DFT results

## KNa4FeO4 (space group Pbca)
r2SCAN+U results
magnetic moment per formula unit: 0.00 μB

## Y2PtGe (space group P21/m, no. 11)
DFT-r2SCAN results
magnetic moment: 0.00 μB/formula unit

## Mn2Fe2PtNi5 (space group P4mm, no. 99)
r2SCAN+rVV10 results
remark: another spin order may be lower
total spin moment per formula unit: 17.53 μB

## SrSn2As2 (space group R-3m)
DFT-PBEsol results
magnetic moment: 0.00 μB per formula unit

## ZrMn2P2 (space group I4/mmm, no. 139)
DFT-r2SCAN results
magnetic moment: 0.00 μB per formula unit

## Nb2TaVO8 (space group Cmm2, no. 35)
DFT-PBEsol results
remark: not the ground state
magnetic moment: 3.14 μB/formula unit

## Ga3W2Se7 (space group P-6, no. 174)
HSE06+D3 results
magnetic moment: 0.00 μB/formula unit

## HgZn15Ta8N24 (space group P1, no. 1)
r2SCANh results
total magnetic moment: 0.00 μB per formula unit

## cobalt aluminide (space group R-3m, no. 166)
DFT-PBEsol results
remark: another spin order may be lower
magnetic moment: 0.62 μB/formula unit

## chalcopyrite cadmium silicon arsenide (space group I-42d, no. 122)
r2SCANh results
net moment per formula unit: 0.00 μB

## CrTeSe4 (space group P2/m, no. 10)
vdW-DF-cx results
magnetic moment per formula unit: 2.17 μB

## V2BrClF4 (space group P2/m, no. 10)
r2SCAN+U+rVV10 results
net moment: 0.00 μB/formula unit